formula; theory; bulk modulus [GPa]; measured
ST12 Ge; PET-OMAD-S (machine-learned potential); 55; bulk modulus 76 GPa (Ge-III, st12, pressure derivative fixed at 5, compression)